DFT results

compound; symmetry; functional; result
trigonal GaLi2Pt3; P-3m1; DFT (r2SCAN); "unit cell volume 78.78 Å³; number of formula units Z 1; volume per atom 13.13 Å³"
monoclinic Mg3N9NiTi5; C2/m; DFT (r2SCAN); "unit cell volume 728.6 Å³; number of atoms in the cell 72; volume per atom 10.12 Å³"
ScRuRhSi2; I-4m2; DFT (r2SCAN); "unit cell volume 155.3 Å³; number of formula units Z 2"
monoclinic HgMg2O3; C2/m; r2SCAN+rVV10; unit cell volume (12 atoms) 139.3 Å³
monoclinic ClCs6Hg2; P21/c; DFT (r2SCAN); "unit cell volume 1194 Å³; number of formula units Z 2"
orthorhombic Al6TaW2; C222; EAM (force field); "unit cell volume (18 atoms) 302.3 Å³; volume per atom 16.80 Å³"
Sc6RhTe2; P-62m; r2SCAN+rVV10; "unit cell volume 196.1 Å³; number of atoms in the cell 9"
ZnCrF6; R-3; DFT (r2SCAN); unit cell volume (hexagonal axes, 24 atoms) 286.6 Å³
monoclinic Ca2Mn3O8; C2/m; DFT (r2SCAN); unit cell volume (Z = 2) 297.7 Å³
tetragonal AlBi2Ti4; I4/mcm; DFT-PBEsol; unit cell volume (28 atoms) 544.9 Å³
tetragonal MnO6RuSr2; P4/mbm; CHGNet 0.3.0 (machine-learned potential); "unit cell volume 248.9 Å³; number of formula units Z 2; volume per atom 12.45 Å³"
monoclinic GeP; C2/m; OFR2; "unit cell volume 512.4 Å³; number of formula units Z 12"